Calculated properties

We ran DFT-LDA on tetragonal FeRuAg2O8 in #82 (remark: another spin order may be lower) and found that its total spin moment per formula unit is 1.26 μB.